Simulation summary

At the r²SCAN shifted to the HSE06 gap level, monoclinic LiAlSe₂O₈ in C2/m shows a refractive index in the long-wavelength limit of 1.73, an electronic dielectric constant of 2.99, a refractive index at 589 nm of 1.75, a birefringence Δn at long wavelengths of 0.038, a birefringence at 589 nm of 0.039 and a constringence of 54. At the r²SCAN+rVV10 shifted to the HSE06 gap level, monoclinic PbLaO₅N in Cm shows a refractive index in the long-wavelength limit of 2.00, an electronic dielectric constant of 4.02, a refractive index at 589 nm of 2.06, a birefringence Δn at long wavelengths of 0.167, a birefringence at 589 nm of 0.180 and a constringence of 23. According to r²SCAN+rVV10 shifted to the HSE06 gap, tetragonal KIn(C₂O₄)₂·4H₂O in I4₁/a has a refractive index in the long-wavelength limit of 1.57, an electronic dielectric constant of 2.46, a refractive index at 589 nm of 1.59, a birefringence Δn at long wavelengths of 0.004, a birefringence at 589 nm of 0.007 and a constringence of 55. At the r²SCAN shifted to the HSE06 gap + spin-orbit coupling level, monoclinic BiSr₂SbO₆ in C2/m shows a refractive index in the long-wavelength limit of 2.13, an electronic dielectric constant of 4.56, a refractive index at 589 nm of 2.23, a birefringence Δn at long wavelengths of 0.056, a birefringence at 589 nm of 0.064 and a constringence of 15. As measured, PbCO3 (Pnma) has a refractive index of 2.08 (cerussite, at 589 nm) and a size of the birefringence of 0.274 (cerussite, single crystal, at 589 nm). According to r²SCAN shifted to the HSE06 gap, cerussite (lead carbonate) has a refractive index in the long-wavelength limit of 1.96, an electronic dielectric constant of 3.86, a refractive index at 589 nm of 2.01, a birefringence Δn at long wavelengths of 0.234, a birefringence at 589 nm of 0.257 and a constringence of 31. According to r²SCAN+rVV10 shifted to the HSE06 gap, monoclinic Rb₂Cs₃I₅ in C2/m has a refractive index in the long-wavelength limit of 1.70, an electronic dielectric constant of 2.89, a refractive index at 589 nm of 1.74, a birefringence Δn at long wavelengths of 0.001, a birefringence at 589 nm of 0.002 and a constringence of 27. At the r²SCAN+rVV10 shifted to the HSE06 gap level, monoclinic C₆H₄ClCu₂N₅ in Cc shows a refractive index in the long-wavelength limit of 2.04, an electronic dielectric constant of 4.17, a refractive index at 589 nm of 2.18, a birefringence Δn at long wavelengths of 0.503, a birefringence at 589 nm of 0.656 and a direct-transition absorption onset at α = 1 × 10⁴ cm⁻¹ of 2.57 eV. According to r²SCAN+rVV10 shifted to the HSE06 gap, monoclinic NpFr₅O₆ in C2/m has a refractive index in the long-wavelength limit of 1.92, an electronic dielectric constant of 3.68, a refractive index at 589 nm of 1.96, a birefringence Δn at long wavelengths of 0.026, a birefringence at 589 nm of 0.029 and a constringence of 28. At the r²SCAN+rVV10 shifted to the HSE06 gap level, rhombohedral SnSb₆Te₁₀ in R3̄m shows a refractive index in the long-wavelength limit of 6.40, an electronic dielectric constant of 40.9, a refractive index at 589 nm of 4.74, a birefringence Δn at long wavelengths of 0.548, a birefringence at 589 nm of 0.861 and a direct-transition absorption onset at α = 1 × 10⁴ cm⁻¹ of 0.54 eV. According to r²SCAN+rVV10 shifted to the HSE06 gap, orthorhombic PaPdNaTe₃ in Cmcm has a refractive index in the long-wavelength limit of 3.36, an electronic dielectric constant of 11.3, a refractive index at 589 nm of 3.32, a birefringence Δn at long wavelengths of 0.551, a birefringence at 589 nm of 0.736 and a direct-transition absorption onset at α = 1 × 10⁴ cm⁻¹ of 1.25 eV. According to r²SCAN+rVV10 shifted to the HSE06 gap, triclinic C₉H₁₈Cl₂N₆OS in P1̄ has a refractive index in the long-wavelength limit of 1.80, an electronic dielectric constant of 3.23, a refractive index at 589 nm of 1.88, a birefringence Δn at long wavelengths of 0.504, a birefringence at 589 nm of 0.648 and a direct-transition absorption onset at α = 1 × 10⁴ cm⁻¹ of 3.43 eV. According to r²SCAN+rVV10 shifted to the HSE06 gap, monoclinic Pb₅S₂I₆ in C2/m has a refractive index in the long-wavelength limit of 2.66, an electronic dielectric constant of 7.06, a refractive index at 589 nm of 2.92, a birefringence Δn at long wavelengths of 0.110, a birefringence at 589 nm of 0.142 and a direct-transition absorption onset at α = 1 × 10⁴ cm⁻¹ of 2.83 eV.